DFT results

WC gives Ti3GaC (space group Pm-3m) a unit cell volume (Z = 1) of 70.44 Å³.
DFT (r2SCAN) gives Y2NiRh3As4 (space group P-4m2) a cell volume (Z = 1) of 173.9 Å³ and a volume per atom of 17.39 Å³.
rigid-ion Morse (force field) predicts that MgZnO2 (space group Pmc2_1) has a unit cell volume of 94.80 Å³ and a number of formula units Z of 2.
r²SCAN+D3(BJ)-ATM gives AgCdGaSe3 (space group Cm) a unit-cell volume (12 atoms) of 310.9 Å³.
DFT (r2SCAN) predicts that YPd4AuAl2 (space group I4/mmm) has a unit cell volume (16 atoms) of 257.0 Å³ and a volume per atom of 16.06 Å³.
DFT (PBEsol) predicts that B3 magnesium telluride has a cell volume of 267.2 Å³, a number of atoms in the cell of 8 and a volume per atom of 33.40 Å³.
r²SCAN+rVV10 predicts that NiZnAsBr (space group P2_1/m) has a unit cell volume of 917.3 Å³ and a number of formula units Z of 12.
DFT (PBEsol) predicts that Ta3WAs4 (space group C2) has a unit cell volume of 267.4 Å³ and a number of formula units Z of 2.